Simulation summary

r2SCAN+rVV10 run on RuAl(110)/In4Te3(010) interface, fit 2 finished: smallest cross-interface atomic separation = 2.60 Å, interface dipole potential = 0.628 eV